compound & space group & theory & remark & conduction-band effective mass [m_0] \\
\hline
Ag1 Cl6 Cs2 V1 & C2/m, monoclinic & r2SCAN+U+rVV10 & - & 29.00 \\
SrGe2Cl6 & C2/m & SOGGA & - & 0.60 \\
C2 O4 Pt1 & P2$_1$/c, monoclinic & LDA & doubtful & 1.56 \\
Ag3 Au3 Nb1 S8 Ta1 & C222, orthorhombic & r²SCAN & - & 0.37 \\
K2 Pt1 Te2 & Cmc2$_1$, orthorhombic & r2SCAN+D3(BJ)-ATM & - & 0.53 \\
Al2 Be1 Ga1 Ge1 N5 & Cmc2$_1$, orthorhombic & HSE06 with spin-orbit coupling where it matters, over all directions & - & 0.32 \\
Hf1 O2 Se2 Zr1 & Pmm2, orthorhombic & PBEsol & - & 0.21 \\
Ag4TiSe4 & I-42m & r2SCAN+rVV10 & - & 1.70 \\
AsTeBr & P63mc & r2SCAN+D3(BJ) & - & 0.25 \\
Na2 P3 & Fmmm, orthorhombic & r²SCAN & - & 0.58 \\
Rb2WBr2Cl4 & I4/mmm & r2SCAN+U+rVV10 & - & 2.10 \\
Ba2 Ga1 Nb1 O6 & Fm$\bar{3}$m, cubic & WC & doubtful & 1.57 \\
Ag1 Ba1 F1 S1 & P4/nmm, tetragonal & r²SCAN & - & 0.44 \\
Fr1 Lu1 Te2 & P6$_3$/mmc, hexagonal & r2SCAN+SOC & - & 0.44 \\
Ba2 Ca1 S4 Sr1 & P2/m, monoclinic & GLLB-SC & doubtful & 0.47 \\
Ba2 Cs1 O5 Pu1 & Immm, orthorhombic & r²SCAN & - & 22.00 \\
indium monofluoride (InF) & P6$_3$/m, hexagonal & r2SCAN+rVV10 & - & 0.34 \\
Ba3 O9 Y4 & R$\bar{3}$, rhombohedral & PBEsol & - & 0.43 \\
C14H18O4 & P21 & r2SCAN+rVV10 & - & 5.00 \\
kesterite AgCuZnSnSe$_4$ & - & r2SCAN+rVV10 & - & 0.05 \\
As4 Co1 H10 O16 & P$\bar{1}$, triclinic & r2SCAN+U+rVV10 & - & 0.50 \\
As2 Hg1 O8 Ti1 & C2/m, monoclinic & r²SCAN & - & 1.90 \\
Ge1 Li2 Mg1 Te4 & I$\bar{4}$, tetragonal & HSE12 & doubtful & 0.53 \\
Dy2 Li3 S6 Sm1 & C2/m, monoclinic & r²SCAN & - & 0.47 \\